Simulation summary

| Crystal | Space group | Case | Functional | Electron effective mass m* [m0] |
|---|---|---|---|---|
| Hg3Mg5S7Se | P3m1 | +1% biaxial strain in the (0001) plane | r²SCAN | 0.19 |
| triclinic Ag10Ge3S11 | P-1 | - | r²SCAN | 0.25 |
| tetragonal Sr2AlWO6 | I4/mmm | - | r2SCAN+U | 1.10 |
| MgAl2Te4 | R-3m | - | BEEF-vdW | 0.16 |